DFT results

HfZrGe2O8 [C2/m] was studied in DFT-PBEsol, where its cell volume equals 271.3 Å³, its number of formula units Z equals 2 and its volume per atom equals 11.30 Å³. Within PET-OMAD-S (machine-learned potential), LaCuIn3 [Fmm2] is found to have a unit cell volume of 465.3 Å³ and a number of atoms in the cell of 20. Within PET-OMat-S (machine-learned potential), Li3H3As2 [Pm] is found to have a unit cell volume of 131.5 Å³ and a number of atoms in the cell of 8. Within DFT-r2SCAN, rhombohedral Zn9LaCa2 [R-3m] is found to have a cell volume (hexagonal axes, Z = 3) of 671.8 Å³. trigonal Si2Ge3C [P3m1] was studied in DFT-r2SCAN, where its unit cell volume (6 atoms) equals 108.4 Å³. Li2Pb2S3 [C2/m] was studied in DFT-r2SCAN, where its unit-cell volume (Z = 2) equals 322.7 Å³ and its volume per atom equals 23.05 Å³. Within DFT-r2SCAN, orthorhombic Pd3IrV2 [Pmm2] is found to have a unit-cell volume of 85.44 Å³ and a number of atoms in the cell of 6. Within DFT-r2SCAN, orthorhombic CuRu [Pmma] is found to have a unit cell volume (4 atoms) of 51.00 Å³ and a volume per atom of 12.75 Å³. Within SevenNet-l3i5 (machine-learned potential), Sc3CoAl3Ge2 [P-62m] is found to have a conventional cell volume of 153.4 Å³ and a number of formula units Z of 1. Within DFT-r2SCAN, NbAg [Pmma] is found to have a unit cell volume (4 atoms) of 69.36 Å³. Within DFT-PBEsol, Ta3NiSi4 [Pm] is found to have a unit cell volume (8 atoms) of 115.1 Å³. bcc bismuth was studied in PET-OMat-S (machine-learned potential), where its unit-cell volume equals 65.09 Å³, its number of atoms in the cell equals 2 and its volume per atom equals 32.54 Å³. monoclinic Al16Ga8In7CoO48 [C2] was studied in r2SCANh, where its volume of the unit cell equals 1821 Å³ and its number of formula units Z equals 2. Mg2ZnGeO4 [C2/m] was studied in DFT (LDA), where its conventional cell volume (Z = 2) equals 163.0 Å³. cubic perovskite barium titanate was studied in DFT-PBEsol, where its unit cell volume (5 atoms) equals 62.56 Å³. Within HSE06+D3, TaMo7F48 [Immm] is found to have a unit-cell volume (112 atoms) of 2053 Å³.